DFT results

r²SCAN with HSE06 band edges run on SrCa₂O₃ (P3̄m1), point defect Li_Ca (remark: further charges may be stable) finished: zero-phonon line for electron capture in charge state 0 = 4.01 eV, relaxation energy for electron capture in charge state 0 = 0.99 eV, average phonon energy for electron capture in charge state 0 = 50 meV, lower-bound estimate of the Huang–Rhys parameter S for electron trapping in charge state 0 = 20.0, classical activation energy for non-radiative electron capture by a centre of charge 0 = 2.29 eV, vertical emission energy for radiative electron capture by the 0 state = 3.02 eV
HSE06 hybrid DFT run on HfZr₃O₈ (P1), point defect v_O, at (0.34, 0.36, 0.4), Wyckoff 1a (remark: further charges may be stable) finished: zero-phonon transition energy for hole capture by the q = +1 defect = 3.65 eV, E_rel (h⁺ capture at q = +1) = 1.11 eV, average phonon energy ⟨ħω⟩ for hole trapping at a defect of charge +1 = 54 meV, lower bound on the Huang–Rhys factor S for hole capture in charge state +1 = 20.4, classical activation energy for non-radiative capture of a hole by the defect with charge +1 = 1.45 eV, photoluminescence peak energy for radiative recombination of a valence-band hole with the defect in charge state +1 = 2.54 eV
r²SCAN with HSE06 band edges run on T2-MgAl₂C₂ (P3̄m1), point defect C_Al finished: zero-phonon transition energy for hole capture by the q = 0 defect = 1.68 eV, E_rel (h⁺ capture at q = 0) = 0.35 eV, average phonon energy ⟨ħω⟩ for hole trapping at a defect of charge 0 = 75 meV, lower bound on the Huang–Rhys factor S for hole capture in charge state 0 = 4.7, classical activation energy for non-radiative capture of a hole by the defect with charge 0 = 1.24 eV, photoluminescence peak energy for radiative recombination of a valence-band hole with the defect in charge state 0 = 1.33 eV
r²SCAN+rVV10 with HSE06 band edges run on Rb2Pt3S4 (Fmmm), S vacancy finished: zero-phonon line for electron capture in charge state +1 = 2.06 eV, relaxation energy for electron capture in charge state +1 = 0.18 eV, average phonon energy for electron capture in charge state +1 = 16 meV, lower-bound estimate of the Huang–Rhys parameter S for electron trapping in charge state +1 = 11.2, classical activation energy for non-radiative electron capture by a centre of charge +1 = 4.75 eV, vertical emission energy for radiative electron capture by the +1 state = 1.87 eV
r²SCAN with HSE06 band edges run on Ca2MgWO6 (P21/c), Al on Mg's site (remark: further charges may be stable) finished: zero-phonon transition energy for hole capture by the q = 0 defect = 4.02 eV, E_rel (h⁺ capture at q = 0) = 0.93 eV, average phonon energy ⟨ħω⟩ for hole trapping at a defect of charge 0 = 82 meV, lower bound on the Huang–Rhys factor S for hole capture in charge state 0 = 11.3, classical activation energy for non-radiative capture of a hole by the defect with charge 0 = 2.58 eV, photoluminescence peak energy for radiative recombination of a valence-band hole with the defect in charge state 0 = 3.09 eV
r²SCAN with HSE06 band edges run on Cu2TiSe3 (C2/m), Fe on Cu's site, site 4i at 0.04 0 0.16 finished: zero-phonon line for electron capture in charge state +1 = 0.61 eV, relaxation energy for electron capture in charge state +1 = 0.16 eV, average phonon energy for electron capture in charge state +1 = 19 meV, lower-bound estimate of the Huang–Rhys parameter S for electron trapping in charge state +1 = 8.4, classical activation energy for non-radiative electron capture by a centre of charge +1 = 0.30 eV, vertical emission energy for radiative electron capture by the +1 state = 0.44 eV
r²SCAN with HSE06 band edges run on BaGeOF₄ (Pbcm), point defect N_O finished: zero-phonon line for electron capture in charge state 0 = 3.16 eV, relaxation energy for electron capture in charge state 0 = 1.46 eV, average phonon energy for electron capture in charge state 0 = 55 meV, lower-bound estimate of the Huang–Rhys parameter S for electron trapping in charge state 0 = 26.7, classical activation energy for non-radiative electron capture by a centre of charge 0 = 0.50 eV, vertical emission energy for radiative electron capture by the 0 state = 1.70 eV
r²SCAN with HSE06 band edges run on Mg₈B₅N₁₀I (Imma), point defect v_N, 16j site at (0.14, 0.04, 0.65) (remark: further charges may be stable) finished: zero-phonon transition energy for hole capture by the q = 0 defect = 2.97 eV, E_rel (h⁺ capture at q = 0) = 0.99 eV, average phonon energy ⟨ħω⟩ for hole trapping at a defect of charge 0 = 105 meV, classical activation energy for non-radiative capture of a hole by the defect with charge 0 = 0.98 eV, photoluminescence peak energy for radiative recombination of a valence-band hole with the defect in charge state 0 = 1.98 eV, free-to-bound emission linewidth at 300 K (hole capture in charge state 0) = 0.77 eV
r²SCAN+rVV10 with HSE06 band edges run on HfSe3 (P21/m), Sb on Se's site, site 2e at 0.61 0.25 0.83 finished: zero-phonon transition energy for hole capture by the q = -1 defect = 0.75 eV, E_rel (h⁺ capture at q = -1) = 0.20 eV, average phonon energy ⟨ħω⟩ for hole trapping at a defect of charge -1 = 16 meV, lower bound on the Huang–Rhys factor S for hole capture in charge state -1 = 12.0, classical activation energy for non-radiative capture of a hole by the defect with charge -1 = 0.39 eV, photoluminescence peak energy for radiative recombination of a valence-band hole with the defect in charge state -1 = 0.56 eV
r²SCAN+rVV10 with HSE06 band edges run on KBiS₂ (R3̄m), point defect v_S (remark: further charges may be stable) finished: zero-phonon transition energy for hole capture by the q = 0 defect = 1.40 eV, E_rel (h⁺ capture at q = 0) = 0.55 eV, average phonon energy ⟨ħω⟩ for hole trapping at a defect of charge 0 = 17 meV, lower bound on the Huang–Rhys factor S for hole capture in charge state 0 = 32.1, classical activation energy for non-radiative capture of a hole by the defect with charge 0 = 0.33 eV, photoluminescence peak energy for radiative recombination of a valence-band hole with the defect in charge state 0 = 0.85 eV
r²SCAN with HSE06 band edges run on hexagonal Li₃P (P6₃/mmc), vanadium atom occupying a Li lattice site, 4f (1/3, 2/3, z) with z = 0.58 finished: zero-phonon line for electron capture in charge state +2 = 0.92 eV, relaxation energy for electron capture in charge state +2 = 0.41 eV, average phonon energy for electron capture in charge state +2 = 37 meV, lower-bound estimate of the Huang–Rhys parameter S for electron trapping in charge state +2 = 11.1, classical activation energy for non-radiative electron capture by a centre of charge +2 = 0.16 eV, vertical emission energy for radiative electron capture by the +2 state = 0.51 eV
r²SCAN+rVV10 with HSE06 band edges run on ZnIn₂Se₂S₂ (P1), point defect N_S, at (0.35, 0.37, 0.25), Wyckoff 1a finished: zero-phonon line for electron capture in charge state 0 = 1.14 eV, relaxation energy for electron capture in charge state 0 = 0.47 eV, average phonon energy for electron capture in charge state 0 = 25 meV, lower-bound estimate of the Huang–Rhys parameter S for electron trapping in charge state 0 = 18.4, classical activation energy for non-radiative electron capture by a centre of charge 0 = 0.24 eV, vertical emission energy for radiative electron capture by the 0 state = 0.67 eV
r²SCAN with HSE06 band edges run on sarabauite CaSb₁₀O₁₀S₆, point defect v_O, 8f site at (0.02, 0.17, 0.48) (remark: further charges may be stable; The perfect crystal gains by a distortion that a defect or a carrier set off in another calculation, so it is probably unstable at 0 K, and these numbers are for the undistorted form) finished: zero-phonon transition energy for hole capture by the q = +1 defect = 1.32 eV, E_rel (h⁺ capture at q = +1) = 0.71 eV, average phonon energy ⟨ħω⟩ for hole trapping at a defect of charge +1 = 20 meV, classical activation energy for non-radiative capture of a hole by the defect with charge +1 = 0.13 eV, photoluminescence peak energy for radiative recombination of a valence-band hole with the defect in charge state +1 = 0.60 eV, free-to-bound emission linewidth at 300 K (hole capture in charge state +1) = 0.46 eV
r²SCAN with HSE06 band edges run on tetragonal PbTiO₃, point defect Tiᵢ finished: zero-phonon transition energy for hole capture by the q = +3 defect = 1.61 eV, E_rel (h⁺ capture at q = +3) = 0.66 eV, average phonon energy ⟨ħω⟩ for hole trapping at a defect of charge +3 = 60 meV, classical activation energy for non-radiative capture of a hole by the defect with charge +3 = 0.34 eV, photoluminescence peak energy for radiative recombination of a valence-band hole with the defect in charge state +3 = 0.95 eV, free-to-bound emission linewidth at 300 K (hole capture in charge state +3) = 0.52 eV
r²SCAN with HSE06 band edges run on RbTmO2 (R-3m), Zr on Tm's site (remark: further charges may be stable) finished: zero-phonon transition energy for hole capture by the q = 0 defect = 4.51 eV, E_rel (h⁺ capture at q = 0) = 0.99 eV, average phonon energy ⟨ħω⟩ for hole trapping at a defect of charge 0 = 60 meV, lower bound on the Huang–Rhys factor S for hole capture in charge state 0 = 16.6, classical activation energy for non-radiative capture of a hole by the defect with charge 0 = 3.12 eV, photoluminescence peak energy for radiative recombination of a valence-band hole with the defect in charge state 0 = 3.52 eV
DD-RSH-CAM run on Pb₂ZrTiO₆ (R3m), point defect W_Ti finished: zero-phonon transition energy for hole capture by the q = +1 defect = 2.88 eV, E_rel (h⁺ capture at q = +1) = 1.08 eV, average phonon energy ⟨ħω⟩ for hole trapping at a defect of charge +1 = 83 meV, classical activation energy for non-radiative capture of a hole by the defect with charge +1 = 0.76 eV, photoluminescence peak energy for radiative recombination of a valence-band hole with the defect in charge state +1 = 1.81 eV, free-to-bound emission linewidth at 300 K (hole capture in charge state +1) = 0.73 eV
r²SCAN with HSE06 band edges run on β-Ca₃N₂, point defect Si_N finished: zero-phonon transition energy for hole capture by the q = -1 defect = 1.19 eV, E_rel (h⁺ capture at q = -1) = 0.38 eV, average phonon energy ⟨ħω⟩ for hole trapping at a defect of charge -1 = 45 meV, photoluminescence peak energy for radiative recombination of a valence-band hole with the defect in charge state -1 = 0.81 eV
r²SCAN+rVV10 with HSE06 band edges run on AgMg₂AlTe₄ (I4̄2m), point defect v_Al finished: zero-phonon line for electron capture in charge state 0 = 1.62 eV, relaxation energy for electron capture in charge state 0 = 1.15 eV, average phonon energy for electron capture in charge state 0 = 15 meV, lower-bound estimate of the Huang–Rhys parameter S for electron trapping in charge state 0 = 76.4, classical activation energy for non-radiative electron capture by a centre of charge 0 = 0.05 eV
r²SCAN with HSE06 band edges run on Cu₂MgSiSe₂S₂ (Fmm2), point defect P_Si finished: zero-phonon transition energy for hole capture by the q = 0 defect = 1.37 eV, E_rel (h⁺ capture at q = 0) = 0.36 eV, average phonon energy ⟨ħω⟩ for hole trapping at a defect of charge 0 = 28 meV, lower bound on the Huang–Rhys factor S for hole capture in charge state 0 = 12.8, classical activation energy for non-radiative capture of a hole by the defect with charge 0 = 0.72 eV, photoluminescence peak energy for radiative recombination of a valence-band hole with the defect in charge state 0 = 1.01 eV
r²SCAN with HSE06 band edges run on orthorhombic SrSnO₃ (Pnma), point defect Sr_Sn (remark: further charges may be stable) finished: zero-phonon line for electron capture in charge state -1 = 1.98 eV, relaxation energy for electron capture in charge state -1 = 1.36 eV, average phonon energy for electron capture in charge state -1 = 52 meV, lower-bound estimate of the Huang–Rhys parameter S for electron trapping in charge state -1 = 26.3, classical activation energy for non-radiative electron capture by a centre of charge -1 = 0.07 eV
r²SCAN with HSE06 band edges run on antipolar orthorhombic HfO₂, point defect v_Hf finished: zero-phonon line for electron capture in charge state -3 = 3.87 eV, relaxation energy for electron capture in charge state -3 = 1.40 eV, average phonon energy for electron capture in charge state -3 = 55 meV, lower-bound estimate of the Huang–Rhys parameter S for electron trapping in charge state -3 = 25.4, classical activation energy for non-radiative electron capture by a centre of charge -3 = 1.09 eV, vertical emission energy for radiative electron capture by the -3 state = 2.47 eV
r²SCAN with HSE06 band edges run on BeZnSi₂P₄ (I4̄), point defect v_Zn (remark: further charges may be stable) finished: zero-phonon line for electron capture in charge state +2 = 1.21 eV, relaxation energy for electron capture in charge state +2 = 0.24 eV, average phonon energy for electron capture in charge state +2 = 36 meV, lower-bound estimate of the Huang–Rhys parameter S for electron trapping in charge state +2 = 6.7, classical activation energy for non-radiative electron capture by a centre of charge +2 = 0.98 eV, vertical emission energy for radiative electron capture by the +2 state = 0.97 eV
HSE06 hybrid DFT run on wurtzite GaN (P63mc), interstitial Ti finished: zero-phonon transition energy for hole capture by the q = +2 defect = 1.79 eV, average phonon energy ⟨ħω⟩ for hole trapping at a defect of charge +2 = 67 meV, photoluminescence peak energy for radiative recombination of a valence-band hole with the defect in charge state +2 = 1.11 eV, free-to-bound emission linewidth at 300 K (hole capture in charge state +2) = 0.54 eV
r²SCAN with HSE06 band edges run on BiCdS₂Br (C2/m), point defect Hᵢ (remark: further charges may be stable) finished: zero-phonon transition energy for hole capture by the q = -1 defect = 2.13 eV, E_rel (h⁺ capture at q = -1) = 0.90 eV, average phonon energy ⟨ħω⟩ for hole trapping at a defect of charge -1 = 26 meV, classical activation energy for non-radiative capture of a hole by the defect with charge -1 = 0.42 eV, photoluminescence peak energy for radiative recombination of a valence-band hole with the defect in charge state -1 = 1.23 eV, free-to-bound emission linewidth at 300 K (hole capture in charge state -1) = 0.53 eV
r²SCAN with HSE06 band edges run on SrWO4 (P4/nbm), Sm on Sr's site (remark: further charges may be stable) finished: zero-phonon transition energy for hole capture by the q = 0 defect = 4.23 eV, E_rel (h⁺ capture at q = 0) = 1.03 eV, average phonon energy ⟨ħω⟩ for hole trapping at a defect of charge 0 = 81 meV, lower bound on the Huang–Rhys factor S for hole capture in charge state 0 = 12.7, classical activation energy for non-radiative capture of a hole by the defect with charge 0 = 2.49 eV, photoluminescence peak energy for radiative recombination of a valence-band hole with the defect in charge state 0 = 3.20 eV
r²SCAN+rVV10 with HSE06 band edges run on HgZnSe₂ (Pna2₁), point defect Seᵢ finished: zero-phonon line for electron capture in charge state +1 = 0.73 eV, relaxation energy for electron capture in charge state +1 = 0.34 eV, average phonon energy for electron capture in charge state +1 = 16 meV, lower-bound estimate of the Huang–Rhys parameter S for electron trapping in charge state +1 = 21.4, classical activation energy for non-radiative electron capture by a centre of charge +1 = 0.11 eV, vertical emission energy for radiative electron capture by the +1 state = 0.39 eV
r²SCAN with HSE06 band edges run on rock-salt CaS (Fm-3m), N on S's site (remark: further charges may be stable) finished: zero-phonon line for electron capture in charge state 0 = 2.01 eV, relaxation energy for electron capture in charge state 0 = 0.76 eV, average phonon energy for electron capture in charge state 0 = 29 meV, lower-bound estimate of the Huang–Rhys parameter S for electron trapping in charge state 0 = 26.1, classical activation energy for non-radiative electron capture by a centre of charge 0 = 0.51 eV, vertical emission energy for radiative electron capture by the 0 state = 1.24 eV
r²SCAN with HSE06 band edges run on gamma-BiB₃O₆, point defect Si_B, 4e Wyckoff site, (x, y, z) = (0.32, 0.66, 0.79) finished: zero-phonon transition energy for hole capture by the q = 0 defect = 3.92 eV, E_rel (h⁺ capture at q = 0) = 1.17 eV, average phonon energy ⟨ħω⟩ for hole trapping at a defect of charge 0 = 58 meV, lower bound on the Huang–Rhys factor S for hole capture in charge state 0 = 19.9, classical activation energy for non-radiative capture of a hole by the defect with charge 0 = 1.63 eV, photoluminescence peak energy for radiative recombination of a valence-band hole with the defect in charge state 0 = 2.75 eV
r²SCAN with HSE06 band edges run on Mg3Al2Si3O12 (Ia-3d), Al vacancy finished: zero-phonon line for electron capture in charge state -2 = 4.43 eV, relaxation energy for electron capture in charge state -2 = 1.49 eV, average phonon energy for electron capture in charge state -2 = 81 meV, lower-bound estimate of the Huang–Rhys parameter S for electron trapping in charge state -2 = 18.3, classical activation energy for non-radiative electron capture by a centre of charge -2 = 1.45 eV, vertical emission energy for radiative electron capture by the -2 state = 2.94 eV
DD-RSH-CAM run on InAlP₂ (P4̄m2), point defect v_P finished: zero-phonon transition energy for hole capture by the q = 0 defect = 1.58 eV, E_rel (h⁺ capture at q = 0) = 0.32 eV, average phonon energy ⟨ħω⟩ for hole trapping at a defect of charge 0 = 26 meV, lower bound on the Huang–Rhys factor S for hole capture in charge state 0 = 12.3, classical activation energy for non-radiative capture of a hole by the defect with charge 0 = 1.22 eV, photoluminescence peak energy for radiative recombination of a valence-band hole with the defect in charge state 0 = 1.26 eV
r²SCAN with HSE06 band edges run on YSc₂N₃ (P3̄m1), point defect Nᵢ (remark: further charges may be stable) finished: zero-phonon line for electron capture in charge state +2 = 0.54 eV, relaxation energy for electron capture in charge state +2 = 0.48 eV, average phonon energy for electron capture in charge state +2 = 108 meV, lower-bound estimate of the Huang–Rhys parameter S for electron trapping in charge state +2 = 4.4, classical activation energy for non-radiative electron capture by a centre of charge +2 = 0.00 eV
r²SCAN with HSE06 band edges run on high-temperature BaSiO₃, point defect Al_Si finished: zero-phonon line for electron capture in charge state 0 = 4.94 eV, relaxation energy for electron capture in charge state 0 = 1.59 eV, average phonon energy for electron capture in charge state 0 = 50 meV, vertical emission energy for radiative electron capture by the 0 state = 3.35 eV, PL FWHM (300 K, electron capture, initial charge 0) = 0.77 eV